crystal & space group & system & method & remark & result \\
\hline
BaThF6 & Fm-3m & - & HISS & - & wavenumber of the lowest-lying optical phonon at the Brillouin zone centre (negative if imaginary) 34.79 cm^-1 \\
La$_3$ScS & Pm$\bar{3}$m, #221 & - & PBEsol & - & wavenumber of the lowest-lying optical phonon at the Brillouin zone centre (negative if imaginary) 66.15 cm^-1 \\
VRuPtAu & Pmmm & +3% biaxial strain in the (100) plane, other dimensions held & PBEsol & - & wavenumber of the lowest-lying optical phonon at the Brillouin zone centre (negative if imaginary) -79.35 cm^-1 \\
MgMoSe4 & C2/c & -1.5% biaxial strain in the (010) plane & r2SCAN+rVV10 & - & wavenumber of the lowest-lying optical phonon at the Brillouin zone centre (negative if imaginary) -48.98 cm^-1 \\
Ga$_7$P$_2$Sb$_5$ & R3m, #160 & - & PET-MAD-S 1.6+D3(BJ) (machine-learned potential) & metallic, and in good metals electrons carry most of the heat; the lattice part leaves out scattering by electrons, so may be too high & wavenumber of the lowest-lying optical phonon at the Brillouin zone centre (negative if imaginary) 29.94 cm^-1; κ$_l$,avg (300 K) 17.91 W/(m K); κ$_{ph}$(300 K) perpendicular to the c axis 19.27 W/(m K); phonon thermal conductivity along the c-axis at room temperature 15.19 W/(m K); average lattice thermal conductivity of the isotopically pure crystal at room temperature 18.26 W/(m K) \\
Sr$_2$MgAl & P4mm, #99 & - & HSE06 & - & wavenumber of the lowest-lying optical phonon at the Brillouin zone centre (negative if imaginary) 54.43 cm^-1 \\
AuPS$_2$ & Pm, #6 & +2% biaxial strain parallel to (100) & optB86b-vdW & - & wavenumber of the lowest-lying optical phonon at the Brillouin zone centre (negative if imaginary) 89.69 cm^-1 \\
CaZnP & C2/m & +3% uniaxial strain along [010], other dimensions held & HSE12s & - & wavenumber of the lowest-lying optical phonon at the Brillouin zone centre (negative if imaginary) 122.3 cm^-1 \\
ordered CdS$_{0.25}$Se$_{0.75}$ & R3m, #160 & -2% biaxial strain parallel to (0001) & HSE06 & - & wavenumber of the lowest-lying optical phonon at the Brillouin zone centre (negative if imaginary) 28.64 cm^-1 \\
ordered Ge$_{0.75}$Si$_{0.25}$ & Pmma, #51 & (010)-plane biaxial strain: +3%, cell clamped out of plane & GFN1-xTB (tight binding) & - & wavenumber of the lowest-lying optical phonon at the Brillouin zone centre (negative if imaginary) 57.78 cm^-1 \\
Na2CaSnSTe3 & Cm & - & PBEsol & - & wavenumber of the lowest-lying optical phonon at the Brillouin zone centre (negative if imaginary) 28.07 cm^-1 \\
palmierite-type Ba3Nb2O8 & R-3m & - & r2SCAN & - & wavenumber of the lowest-lying optical phonon at the Brillouin zone centre (negative if imaginary) -48.76 cm^-1 \\